First-principles data

AlPd24Y8 [Pm-3m]; r2SCAN; cell volume V (33 atoms): 568.6 Å³
USn3 [Pm-3m]; PBE; cell volume V: 99.88 Å³; number of formula units Z: 1; volume per atom: 24.97 Å³
Mg3S5SeZn3 [P3m1]; PET-OMat-S (machine-learned potential); volume of the conventional unit cell (12 atoms): 266.9 Å³
Ta5Ti2 [I4/mmm]; PBEsol; unit cell volume: 242.8 Å³; number of atoms in the cell: 14
CuAu-ordered Ga2SbAs [P-4m2]; SevenNet-0 (machine-learned potential); cell volume: 107.0 Å³; number of formula units Z: 1; volume per atom: 26.75 Å³
CrRhO3 [R-3]; r2SCANh; unit cell volume (hexagonal axes, Z = 6): 301.8 Å³
Al2Ga8IrRh [I422]; r2SCAN; volume of the unit cell: 396.3 Å³; number of formula units Z: 2; volume per atom: 16.51 Å³
Hf3In2Ir2PdZn [Amm2]; MACE-MPA-0 (machine-learned potential); unit cell volume (Z = 2): 329.9 Å³